Simulation summary

## Hf2SnSe6 (C2/m)
rev-vdW-DF2 results
unit-cell volume (18 atoms): 471.9 Å³
volume per atom: 26.22 Å³